First-principles data

monoclinic Co2RhCl8 (C2/m, #12) was studied in r2SCAN+U+rVV10, where its energy above the convex hull equals 38 meV atom⁻¹, its total density of states (TDOS) at EF equals 0.19 per eV per atom, its γ_bare equals 5.0 mJ/(mol K²) and its theoretical density equals 3.51 g/cc.
Within r2SCAN, orthorhombic Y2Rh5Zn5 (Pmmm, #47) is found to have an energy above the convex hull of 38 meV atom⁻¹, a cohesive energy per atom of 4.13 eV per atom, a total density of states (TDOS) at EF of 0.53 per eV per atom, a γ_bare of 15.1 mJ/(mol K²) and a theoretical density of 8.56 g/cc.
Within r2SCAN, quasi-harmonic to first order, at constant pressure, with the electrons' part, if any, TmB2C2 (P4/mbm) is found to have a r2SCAN-calculated heat capacity Cp at room temperature of 72.5 J/(mol K).
Within r2SCAN+rVV10, hexagonal ordered Ga0.5Al0.5Te (P-6m2, #187) is found to have a heat capacity Cv at 50 K of 19.4 J/(mol K), a heat capacity Cv at 100 K of 32.8 J/(mol K), a heat capacity Cv at 200 K of 43.4 J/(mol K), a heat capacity Cv at 298 K of 46.6 J/(mol K), a heat capacity Cv at 600 K of 49.0 J/(mol K) and a heat capacity Cv at 1000 K of 49.6 J/(mol K).